Simulation summary

crystal, space group, case, theory, result
Pd12Co3Ti4Sc, R3m, "u: 6.5, double counting: fixed, bands: pbesol, kelvin: 600", "PBEsol+DMFT at 600 K with U = 6.5 eV and a fixed double counting, paramagnetic", "paramagnet's gap by DMFT 0.0 eV; mass enhancement by DMFT 1.91; electronic heat capacity coefficient γ by DMFT, per formula unit 91.9 mJ/(mol K²); paramagnet's largest lasting local moment along one axis by DMFT 0.79 μB; largest instantaneous local moment along one axis by DMFT 1.65 μB"
FeCo3, Fm-3m, "double counting: fixed, kelvin: 600", "r2SCAN+DMFT at 600 K with a fixed double counting, paramagnetic", paramagnet's gap by DMFT 0.0 eV; paramagnet's largest lasting local moment along one axis by DMFT 2.20 μB; largest instantaneous local moment along one axis by DMFT 2.58 μB
AgPd6Ni2, I4/mmm, "double counting: fixed, bands: r2scan, kelvin: 600", "r2SCAN+DMFT at 600 K with a fixed double counting, paramagnetic", paramagnet's gap by DMFT 0.0 eV; paramagnet's largest lasting local moment along one axis by DMFT 0.70 μB; largest instantaneous local moment along one axis by DMFT 1.05 μB
AlMnN2, I-42d, "double counting: following, bands: r2scan, kelvin: 600", "r2SCAN+DMFT at 600 K, paramagnetic", paramagnet's gap by DMFT 0.0 eV
Nb3Al2C, P4132, -, "r2SCAN+DMFT at 600 K with a fixed double counting, paramagnetic", "paramagnet's gap by DMFT 0.0 eV; mass enhancement by DMFT 1.10; electronic heat capacity coefficient γ by DMFT, per formula unit 3.8 mJ/(mol K²); largest instantaneous local moment along one axis by DMFT 1.68 μB; paramagnet's largest lasting local moment along one axis by DMFT 0.00 μB"
VTiN2, I41/amd, "double counting: following, bands: r2scan, kelvin: 600", "r2SCAN+DMFT at 600 K, paramagnetic", paramagnet's gap by DMFT 0.0 eV
Sn2V, Fddd, "u: 5.9, double counting: fixed, bands: pbesol, kelvin: 600", "PBEsol+DMFT at 600 K with U = 5.9 eV and a fixed double counting, paramagnetic", "paramagnet's gap by DMFT 0.0 eV; mass enhancement by DMFT 1.57; electronic heat capacity coefficient γ by DMFT, per formula unit 9.8 mJ/(mol K²); paramagnet's largest lasting local moment along one axis by DMFT 0.59 μB; largest instantaneous local moment along one axis by DMFT 2.03 μB"
Ti4Fe4La8GeAsP2N12, Pmm2, "double counting: fixed, bands: pbesol, kelvin: 300", "PBEsol+DMFT at 300 K with a fixed double counting, paramagnetic", "paramagnet's gap by DMFT 0.0 eV; mass enhancement by DMFT 2.29; electronic heat capacity coefficient γ by DMFT, per formula unit 74.7 mJ/(mol K²); paramagnet's largest lasting local moment along one axis by DMFT 0.73 μB; largest instantaneous local moment along one axis by DMFT 2.02 μB"
Cr2ThGe2, I4/mmm, "double counting: fixed, bands: r2scan, kelvin: 600", "r2SCAN+DMFT at 600 K with a fixed double counting, paramagnetic", paramagnet's gap by DMFT 0.0 eV; paramagnet's largest lasting local moment along one axis by DMFT 2.08 μB; largest instantaneous local moment along one axis by DMFT 2.80 μB
Fe3Sc2Si, P63/mmc, -, "r2SCAN+DMFT at 600 K with a fixed double counting, paramagnetic", paramagnet's gap by DMFT 0.0 eV; largest instantaneous local moment along one axis by DMFT 1.99 μB; paramagnet's largest lasting local moment along one axis by DMFT 1.01 μB